La3Bi (space group Pm-3m) was studied in PBE, where its unit cell volume (Z = 1) equals 131.0 Å³.